DFT results

formula, space group, functional, remark, result
NaAlF4, Cmcm, r2SCAN+rVV10, -, unit cell volume (Z = 4) 278.9 Å³; volume per atom 11.62 Å³
Ba3Mg3Sb2AsH3, R3, HISS, -, unit cell volume (hexagonal axes) 883.5 Å³; number of formula units Z 3; volume per atom 24.54 Å³
C5H3NI2, Fmm2, r2SCAN+D4, -, unit cell volume 716.3 Å³; number of formula units Z 4
YAlInN3, P3m1, DFT-PBEsol, -, unit cell volume (Z = 1) 70.42 Å³
KTaOI4, C2, r2SCAN+rVV10, -, unit cell volume (Z = 2) 452.5 Å³
Hf5Si3, P63/mcm, DFT (r2SCAN), -, unit cell volume 293.4 Å³; number of formula units Z 2
RbPbTbBr6, P-31c, r2SCAN+rVV10, -, unit cell volume 695.3 Å³; number of formula units Z 2; volume per atom 38.63 Å³
YRu2Si2, I4/mmm, DFT (LDA), -, unit cell volume (10 atoms) 159.4 Å³; volume per atom 15.94 Å³
MgIr2O6, P321, DFT (r2SCAN), -, unit cell volume (Z = 3) 275.1 Å³
LiCdInTe3, P1, r2SCAN+D4, -, unit cell volume 200.5 Å³; number of atoms in the cell 6
Fr2VOF5, I4mm, DFT-PBEsol, -, unit cell volume 377.9 Å³; number of atoms in the cell 18; volume per atom 20.99 Å³
ScMg3, Fm-3m, DFT (r2SCAN), -, unit cell volume (Z = 4) 357.6 Å³; volume per atom 22.35 Å³
CsLuPo2, R-3m, r2SCAN+rVV10, -, "unit cell volume (hexagonal axes, 12 atoms) 480.7 Å³; volume per atom 40.06 Å³"
Sn2GeS6, P-31m, r2SCAN+rVV10, -, unit cell volume 199.0 Å³; number of formula units Z 1; volume per atom 22.11 Å³
CaAs2S4, R-3m, r2SCAN+D3(BJ), -, "unit cell volume (hexagonal axes, Z = 3) 441.8 Å³"
Sr5Re5Si6, Cm, DFT-PBEsol, -, unit cell volume 757.4 Å³; number of formula units Z 2; volume per atom 23.67 Å³
Ti2Ge, I4/mmm, DFT-PBEsol, -, unit cell volume 92.99 Å³; number of formula units Z 2
linzhiite (iron disilicide), -, DFT (r2SCAN), -, unit cell volume (3 atoms) 36.66 Å³
Sn3Se4Te2, P-3m1, r2SCAN+D3(BJ), -, unit cell volume (9 atoms) 254.4 Å³
Nb7Ge, Cmcm, DFT (r2SCAN), -, unit cell volume 573.1 Å³; number of atoms in the cell 32
Ti2TaWN2, P4mm, DFT-PBEsol, -, unit cell volume 72.19 Å³; number of formula units Z 1
K2AgAuSe2, P-6m2, DFT-PBEsol, -, unit cell volume (6 atoms) 160.2 Å³
laurionite-type BaHOCl, -, DFT (r2SCAN), doubtful: this method may have relaxed the cell to another structure than the given one, unit cell volume 289.0 Å³; number of atoms in the cell 16
AuSnSb2, Cmmm, TM, -, unit cell volume (Z = 2) 198.7 Å³; volume per atom 24.83 Å³